crystal & space group & method & total spin moment [μB/formula unit] \\
\hline
Cs6AlSb3 & P21/m & r²SCAN+rVV10 & 0.00 \\